First-principles data

Crystal	Space group	System	Method	Result
BaF6HgLi	P312	-	DFT (r2SCAN)	net magnetic moment μ 0.11 Bohr magnetons per atom
ZrCuGe2	P4/nmm	Ag substituting for Cu, 1 in 8	DFT (r2SCAN)	ΔE_sub 0.79 eV
ZrPtAl	P-62m	-	SOGGA	lowest optical phonon frequency at Γ (imaginary shown as negative) 101.5 cm⁻¹
tetragonal GeO2(110)/tetragonal CuInSe2(101)	-	-	r2SCAN+rVV10	W_sep 0.839 J m⁻²; shortest film–substrate distance 2.26 Å; interface dipole (ID) 0.629 eV
Nb5In2	I4/mmm	-	DFT (r2SCAN)	ρ 8.47 g/cc; E_compound − E_competing phases 125 meV atom⁻¹; E_coh 5.24 eV atom⁻¹; DOS at EF 0.89 per eV per atom
Au2CaGeS2Se2	C2	-	r2SCAN+rVV10	energy above the convex hull 89 meV atom⁻¹; E_coh 3.88 eV atom⁻¹; ρ 6.17 g/cc; formation energy with SOC -0.683 eV atom⁻¹
CaCuSi2	Cmcm	-	DFT (r2SCAN)	atomic volume 17.5 Å^3/atom
Ir3Th(02-21)	R-3m	-	DFT (r2SCAN)	surface energy 2.10 J m⁻²